Computed values

When Ca3O5Sr2 (P-3m1) is calculated with r²SCAN, the cell volume V is 905.4 Å³ and the number of formula units Z is 6.

When Hf6NZn6 (Fd-3m) is calculated with r²SCAN, the cell volume V is 1686 Å³ and the number of formula units Z is 8.

When MgSb2Sr2 (Cmc21) is calculated with r2SCAN+rVV10, the cell volume V (Z = 4) is 674.8 Å³.

We ran r²SCAN on KInI2 (R-3m) and found that its cell volume V (hexagonal axes, Z = 3) is 528.0 Å³.

We ran LDA on Ag2AuIn4 (C2/m) and found that its cell volume V is 305.3 Å³ and its number of atoms in the cell is 14.

We ran MACE-MPA-0 (machine-learned potential) on O5Y2Zr (Pnma) and found that its cell volume V is 474.0 Å³, its number of formula units Z is 4 and its volume per atom is 14.81 Å³.

We ran r2SCAN+rVV10 on CsCuMoS4 (I-4) and found that its cell volume V is 361.8 Å³, its number of formula units Z is 2 and its volume per atom is 25.84 Å³.

When Bi6S2Te7 (C2/m) is calculated with r2SCAN+D3(BJ), the cell volume V is 996.6 Å³ and the number of atoms in the cell is 30.

When In2Ni5Pb (I4/mmm) is calculated with PET-OMat-S (machine-learned potential), the cell volume V is 236.8 Å³ and the number of formula units Z is 2.

When V7O13 (P-1) is calculated with HSE, the cell volume V is 402.4 Å³ and the number of atoms in the cell is 40.

When Th2O2NH (P-4m2) is calculated with r²SCAN, the cell volume V is 89.04 Å³, the number of formula units Z is 1 and the volume per atom is 14.84 Å³.

When BaBi (P63/mmc) is calculated with GGA-PBE, the cell volume V is 183.5 Å³ and the number of atoms in the cell is 4.

We ran r²SCAN on beta-gallium oxide and found that its cell volume V is 210.1 Å³, its number of atoms in the cell is 20 and its volume per atom is 10.50 Å³.

When Sn2Si3 (Imm2) is calculated with LDA, the cell volume V is 488.0 Å³ and the number of atoms in the cell is 20.

When AgGe4Te5 (I4/mmm) is calculated with r2SCAN+rVV10, the cell volume V is 511.2 Å³ and the number of atoms in the cell is 20.

We ran r²SCAN on Mn2NiAl (I-4m2) and found that its cell volume V (Z = 2) is 101.2 Å³.

We ran GGA-PBE on BiGaNi2 (Pmn21) and found that its cell volume V is 130.7 Å³ and its number of atoms in the cell is 8.

We ran r2SCAN+D3(BJ)-ATM+SOC on Al5N3As2 (C2) and found that its cell volume V is 283.6 Å³ and its number of formula units Z is 2.

When Co7Mo3NbW2 (R3m) is calculated with r²SCAN, the cell volume V (hexagonal axes, Z = 3) is 506.6 Å³ and the volume per atom is 12.99 Å³.

We ran GGA-PBEsol on GaInSb2 (Cm) and found that its cell volume V is 756.1 Å³ and its number of formula units Z is 6.

When AlCo2Si2 (P-3m1) is calculated with GGA-PBE, the cell volume V (Z = 1) is 61.95 Å³ and the volume per atom is 12.39 Å³.

We ran rev-vdW-DF2 on AlC2NbTi2 (P63mc) and found that its cell volume V is 154.5 Å³ and its number of atoms in the cell is 12.

When NiPdS2 (Pm) is calculated with GGA-PBE, the cell volume V (Z = 4) is 259.8 Å³.

When In3Nb5 (Cmmm) is calculated with PET-MAD-S 1.6 (machine-learned potential), the cell volume V (16 atoms) is 307.7 Å³.

We ran GGA-PBE on AgF5Li4 (C2/m) and found that its cell volume V is 210.5 Å³ and its number of formula units Z is 2.

We ran GGA-PBEsol on AlGaGe4Sb2 (I-4) and found that its cell volume V is 417.3 Å³ and its number of formula units Z is 2.

We ran GGA-PBEsol on Co6IrNi5 (Immm) and found that its cell volume V (Z = 2) is 258.5 Å³.

When AgK2S4V (Fddd) is calculated with HSEsol, the cell volume V (64 atoms) is 1634 Å³.

When cerium(IV) silicate (Cmcm) is calculated with r2SCAN+rVV10, the cell volume V (24 atoms) is 299.5 Å³.

We ran GGA-PBEsol on CuMgO2 (R-3m) and found that its cell volume V (hexagonal axes) is 112.1 Å³ and its number of formula units Z is 3.

When CoGa2Mn (Fm-3m) is calculated with LDA, the cell volume V (Z = 4) is 183.6 Å³.

We ran GGA-PBE on magnesium metasilicate ilmenite and found that its cell volume V (hexagonal axes) is 271.3 Å³ and its number of formula units Z is 6.